Q: What does r2SCAN+U+rVV10 give for CrYKCl6 [C2/c]?
A: The magnetic moment is 4.00 μB per formula unit.

Q: What does DFT (r2SCAN) give for Ta4Si3 [P4/mbm]?
A: The total spin moment is 0.00 μB/formula unit.

Task: estimate the DFT (r2SCAN) result for NaCaPd2P2 [Pmc21].
Answer: magnetic moment 0.00 μB per formula unit

Q: What does DFT (r2SCAN) give for Al2Pt2CoMnTi2 [P-4m2]?
A: The total spin moment is 0.00 μB/formula unit.

Task: estimate the DFT-LDA result for AuNi2 [C2/m] (remark: another spin order may be lower).
Answer: magnetic moment 1.06 μB/formula unit

Q: What does r2SCAN+rVV10 give for Sr3InRhO6 [R-3c]?
A: The magnetic moment is 0.00 μB per formula unit.

Task: estimate the DFT (r2SCAN) result for MnMg2B6 [Pbam].
Answer: total magnetic moment 0.00 μB per formula unit

Task: estimate the TASK result for Na2MnSnTe4 [P-4].
Answer: magnetic moment 0.00 μB/formula unit

Task: estimate the DFT (r2SCAN) result for ZrFe2SrO6 [P4/mmm] (remark: another spin order may be lower).
Answer: total magnetic moment 5.13 μB/formula unit

Task: estimate the DFT (r2SCAN) result for Cu4CaP2 [R-3m].
Answer: total magnetic moment 0.00 μB per formula unit

Task: estimate the DFT (PBE) result for RuNb7 [Im-3m].
Answer: net moment 0.00 μB/formula unit

Task: estimate the r2SCAN+rVV10 result for InSb-IV [Cmcm].
Answer: total spin moment 0.00 μB/formula unit

Task: estimate the r2SCAN+U result for NiMg4O5 [Ama2].
Answer: total magnetic moment 0.00 μB/formula unit

Q: What does r2SCAN+rVV10 give for NiLa4Sb5 [P4mm]?
A: The magnetic moment is 0.00 μB per formula unit.

Task: estimate the DFT (r2SCAN) result for AgHfTeO6 [C2/c].
Answer: net magnetic moment 0.00 μB/formula unit

Task: estimate the DFT (r2SCAN) result for Rh5MnS8 [F-43m].
Answer: total magnetic moment 2.00 μB/formula unit

Q: What does r2SCAN+U+rVV10 give for CrF4 [C2/c]?
A: The net moment per formula unit is 0.00 μB.

Q: What does DFT (PBEsol) give for CoBaO3 [Cmcm] (remark: other calculations of this phase find no net moment)?
A: The total magnetic moment is 1.04 μB/formula unit.

Task: estimate the DFT (PBEsol) result for VSe [Cmcm].
Answer: magnetic moment 0.00 μB/formula unit

Task: estimate the DFT (r2SCAN) result for Sn3Au10Pd2 [Cm].
Answer: total magnetic moment 0.00 μB per formula unit

Q: What does DFT-LDA give for FeCr2O4 [Fd-3m]?
A: The total magnetic moment is 1.96 μB/formula unit.

Q: What does DFT (r2SCAN) give for Fe2NbMg [Fm-3m] (remark: another spin order may be lower)?
A: The magnetic moment is 4.44 μB per formula unit.

Q: What does DFT (r2SCAN) give for Co3ZrB2 [R-3m]?
A: The net magnetic moment is 0.00 μB per formula unit.

Task: estimate the r2SCAN+U result for TcNi2Mg4O8 [Pmmn].
Answer: total magnetic moment 0.00 μB per formula unit

Task: estimate the DFT (r2SCAN) result for Lu2Co15Cu2 [C2/m].
Answer: total magnetic moment per formula unit 25.33 μB

Task: estimate the revTPSS result for CuMoO4 [Cmmm] (remark: another spin order may be lower).
Answer: net magnetic moment 0.86 μB/formula unit

Task: estimate the DFT (PBEsol) result for CoW6Ta [P4/mmm] (remark: another spin order may be lower).
Answer: magnetic moment 1.57 μB/formula unit

Task: estimate the DFT (r2SCAN) result for Ti6Al2C5 [R-3m].
Answer: net magnetic moment 0.00 μB/formula unit

Q: What does DFT (PBEsol) give for Al4PtNiCo10 [Imm2] (remark: another spin order may be lower)?
A: The net magnetic moment is 12.78 μB/formula unit.

Task: estimate the r2SCAN+rVV10 result for K2SnBi2 [Ibam].
Answer: net moment 0.00 μB/formula unit

Task: estimate the r2SCANh result for HgMgSi2P4 [I-4].
Answer: magnetic moment 0.00 μB per formula unit

Task: estimate the DFT (r2SCAN) result for NiBaGe [Pnma].
Answer: magnetic moment 0.00 μB per formula unit